Zr2RhAl3 [P63/mmc]
functional: DFT-r2SCAN
volume magnetization μ0M: 0.24 T
electron spin polarisation at εF: 3 %

VRhIrGa [I-4m2]
functional: DFT-r2SCAN
volume magnetization μ0M: 0.098 T
electron spin polarisation at εF: 35 %

Tl4MgU3Te8 [R-3m]
functional: r2SCAN+rVV10
volume magnetization μ0M: 0.17 T
electron spin polarisation at εF: 100 %

CoNi12Al3 [P4/mmm]
functional: DFT-r2SCAN
volume magnetization μ0M: 0.47 T
electron spin polarisation at εF: -62 %

La2AlSn [Amm2]
functional: DFT-r2SCAN
volume magnetization μ0M: 0.096 T
electron spin polarisation at εF: 26 %

Zr3TiCu2 [P4/mmm]
functional: DFT-r2SCAN
volume magnetization μ0M: 0.11 T
electron spin polarisation at εF: -7 %

FeTaNb2Se10 [Pm]
functional: r2SCAN+rVV10
volume magnetization μ0M: 0.091 T
electron spin polarisation at εF: 35 %

La8IrAs3Te4 [R-3m]
functional: r2SCAN+rVV10
volume magnetization μ0M: 0.052 T
electron spin polarisation at εF: 15 %